Calculated properties

| compound | space group | functional | result |
|---|---|---|---|
| Ga₃AlAs₂Bi₂ | Cmm2 | DFT (PBEsol) | cell volume V 431.8 Å³; number of formula units Z 2 |
| HfTi₃CN₃ | P4mm | r2SCAN+SOC | cell volume V 82.37 Å³; number of atoms in the cell 8 |